Computed values

crystal & symmetry & functional & result \\
\hline
Cs3Sn2Br4Cl3 & Immm & r²SCAN + spin-orbit coupling & valence spin splitting 0.00 meV; valence spin splitting coefficient α 0.00 eV Å; conduction spin splitting 0.00 meV; conduction spin splitting coefficient α 0.00 eV Å \\
C$_{6}$H$_{8}$N$_{2}$O$_{3}$ & P$\bar{1}$ & r²SCAN + spin-orbit coupling & valence spin splitting 0.00 meV; valence spin splitting coefficient α 0.00 eV Å; conduction spin splitting 0.00 meV; conduction spin splitting coefficient α 0.00 eV Å \\
B2 NaH & - & r²SCAN + spin-orbit coupling & valence spin splitting 0.00 meV; valence spin splitting coefficient α 0.00 eV Å; conduction spin splitting 0.00 meV; conduction spin splitting coefficient α 0.00 eV Å \\
C20H24Cd2Cl4N2O4 & P-1 & r²SCAN + spin-orbit coupling & valence spin splitting 0.00 meV; valence spin splitting coefficient α 0.00 eV Å; conduction spin splitting 0.00 meV; conduction spin splitting coefficient α 0.00 eV Å \\
GeSeCl2 & Pnna & r²SCAN + spin-orbit coupling & valence spin splitting 0.00 meV; valence spin splitting coefficient α 0.00 eV Å; conduction spin splitting 0.00 meV; conduction spin splitting coefficient α 0.00 eV Å \\
Li2VO2(PO4) & Pna21 & r²SCAN + spin-orbit coupling & valence spin splitting 0.00 meV; conduction spin splitting 0.00 meV \\
boyleite (ZnSO$_{4}$·4H$_{2}$O) & - & r²SCAN + spin-orbit coupling & valence spin splitting 0.00 meV; valence spin splitting coefficient α 0.00 eV Å; conduction spin splitting 0.00 meV; conduction spin splitting coefficient α 0.00 eV Å \\
C$_{11}$H$_{16}$N$_{2}$O$_{6}$Zn & P1 & r²SCAN + spin-orbit coupling & valence spin splitting 0.00 meV; conduction spin splitting 0.00 meV \\